{"compound": "triclinic indium selenide (InSe3)", "space_group": "#1", "method": "DFT-r2SCAN", "remark": "signs depend on the cell's orientation", "d11 coefficient for second-harmonic generation [pm/V]": -50.1, "d33 coefficient for second-harmonic generation [pm/V]": -42.0, "d32 coefficient for second-harmonic generation [pm/V]": -39.1, "d22 coefficient for second-harmonic generation [pm/V]": 32.4, "d31 coefficient for second-harmonic generation [pm/V]": 25.7, "d23 coefficient for second-harmonic generation [pm/V]": 22.8}
{"compound": "monoclinic C12H15BrN2O2", "space_group": "#11", "method": "r2SCAN+rVV10", "∂Eg/∂p [meV/GPa]": -49.6, "calculated change in band gap per unit volumetric strain [eV]": 0.65, "calculated hydrostatic deformation potential of the lowest direct gap (dE/d ln V) [eV]": 0.61, "bulk modulus B [GPa]": 13.0}
{"compound": "tetragonal lanthanum nickel phosphide (LaNi2P4)", "space_group": "#139", "method": "DFT-r2SCAN", "occupation n_3p per P atom": 3.6, "centroid of the occupied P 3p PDOS (EF = 0) [eV]": -5.10}
{"compound": "tetragonal YGdH2O2", "space_group": "#129", "method": "DFT-r2SCAN", "modulus of elasticity in shear [GPa]": 68, "elastic modulus [GPa]": 172}